With r2SCAN+rVV10, we obtain for cubic iron (100) grown on β-ThCl4 (001) (remark: this method failed a lab check: work of separation) a work of separation per unit area of 0.542 J m⁻².
Calculations on R-3m RbSmO2(10-14) on F-43m GaAs(111)A, fit 2 with r2SCAN+rVV10 yield a work of separation per unit area of 0.842 J m⁻², a shortest distance across the interface of 1.97 angstrom and an interface dipole barrier of -2.98 eV.
Calculations on tantalum nitride (11-20) [P-6m2] grown on β-BaO2H2 (001) with r2SCAN+rVV10 (remark: this method failed a lab check: work of separation) yield a work of separation per unit area of 1.88 J m⁻².
With r2SCAN+rVV10, we obtain for orthorhombic antimony selenide (100) grown on layered perovskite Ca3Ti2O7 (100) a work of separation per unit area of 0.33 J m⁻², a shortest distance across the interface of 2.93 angstrom and an interface dipole barrier of 0.40 eV.